Calculated properties

At the DFT-r2SCAN level, TiSnO4 [Cmmm] shows a relative change in cell parameter a (%) for a relative volume change of 1% of 0.38, a percent change in lattice parameter b per 1% change in volume of 0.42 and a percent change in lattice parameter c per 1% change in volume of 0.20.
According to r²SCAN+U, CoTiO3 [R-3] has a relative change in cell parameter a (%) for a relative volume change of 1% of 0.26 and a percent change in lattice parameter c per 1% change in volume of 0.47.
At the DFT-r2SCAN level, trigonal NiCuSb2 [P-3m1] shows a relative change in cell parameter a (%) for a relative volume change of 1% of 0.30 and a percent change in lattice parameter c per 1% change in volume of 0.39.
According to DFT-r2SCAN, Ta3AlC2 MAX phase has a relative change in cell parameter a (%) for a relative volume change of 1% of 0.31 and a percent change in lattice parameter c per 1% change in volume of 0.38.
According to DFT-r2SCAN, HfPd5Si [P4/mmm] has a relative change in cell parameter a (%) for a relative volume change of 1% of 0.34 and a percent change in lattice parameter c per 1% change in volume of 0.32.
At the DFT-r2SCAN level, rhombohedral Sc6WO12 [R-3] shows a relative change in cell parameter a (%) for a relative volume change of 1% of 0.35 and a percent change in lattice parameter c per 1% change in volume of 0.30.
According to DFT-r2SCAN, hexagonal Hf3Cu4Ge2 [P-62m] has a relative change in cell parameter a (%) for a relative volume change of 1% of 0.35 and a percent change in lattice parameter c per 1% change in volume of 0.29.
At the r²SCAN+U level, huebnerite manganese(II) tungstate shows a relative change in cell parameter a (%) for a relative volume change of 1% of 0.34, a percent change in lattice parameter b per 1% change in volume of 0.45 and a percent change in lattice parameter c per 1% change in volume of 0.21.
At the r²SCAN+U level, orthorhombic iron dititanate [Cmcm] shows a relative change in cell parameter a (%) for a relative volume change of 1% of 0.25, a percent change in lattice parameter b per 1% change in volume of 0.34 and a percent change in lattice parameter c per 1% change in volume of 0.41.
According to DFT-r2SCAN, LiNdSn [P63mc] has a relative change in cell parameter a (%) for a relative volume change of 1% of 0.31 and a percent change in lattice parameter c per 1% change in volume of 0.38.
At the DFT-r2SCAN level, hexagonal Sc6RhTe2 [P-62m] (remark: In frozen waves, with the same functional and other k-points, the mode nearest to the one at 32 cm⁻¹ lies at 27i, so that frequency is doubtful) shows a relative change in cell parameter a (%) for a relative volume change of 1% of 0.30 and a percent change in lattice parameter c per 1% change in volume of 0.39.
According to DFT-r2SCAN, tetragonal Ba4Zr3TiO12 [I4mm] has a relative change in cell parameter a (%) for a relative volume change of 1% of 0.29 and a percent change in lattice parameter c per 1% change in volume of 0.43.